DFT results

r2SCAN meta-GGA run on IrTe2 in C2/m finished: reflectance at 450 nm = 52 %, reflectance at 550 nm = 50 %, reflectance at 633 nm = 46 %, reflectance at 650 nm = 46 %